DFT results

Q: What does DFT-PBE give for tantalum niobium silicide (Ta2NbSi) [Pnma, orthorhombic]?
A: The total spin moment per formula unit is 0.00 μB.

Q: What does PBEsol+SOC give for potassium europium oxide (KEuO2) [R-3m, rhombohedral]?
A: The total spin moment per formula unit is 5.96 μB.

Task: estimate the r²SCAN+rVV10 result for calcium magnesium tin sulfide (CaMgSnS4) [P2/m, monoclinic].
Answer: total spin moment per formula unit 0.00 μB

Q: What does r²SCANh give for Ga32As8P23N [I222]?
A: The total spin moment per formula unit is 0.00 μB.

Q: What does DFT-r2SCAN give for λ-Ta2O5 [Pbam]?
A: The total spin moment per formula unit is 0.00 μB.

Q: What does DFT-r2SCAN give for Ti2FeCoSi [C2/m] (remark: the magnetic order is undecided)?
A: The total spin moment per formula unit is 1.19 μB.

Q: What does r²SCAN+rVV10 give for sodium bismuth selenide (NaBiSe2) [R-3m, rhombohedral]?
A: The total spin moment per formula unit is 0.00 μB.

Q: What does DFT-r2SCAN give for sodium silver magnesium telluride (Na2Ag3MgTe4) [P-3m1, trigonal]?
A: The total spin moment per formula unit is 0.00 μB.